Calculated properties

monoclinic Pd3Sr6Zn (P21/m, no. 11) by r2SCAN meta-GGA -> unit cell volume 695.6 Å³, number of formula units Z 2
tetragonal Ga2In3N7Sc2 (I4mm, no. 107) by r2SCAN meta-GGA -> unit cell volume 322.7 Å³, number of atoms in the cell 28
tetragonal B4NiY (I4/mmm, no. 139) by r2SCAN meta-GGA -> unit cell volume (Z = 8) 480.0 Å³
rhombohedral CdMn2O6W (R3, no. 146) by r²SCAN+U+rVV10 -> unit cell volume (hexagonal axes) 352.8 Å³, number of formula units Z 3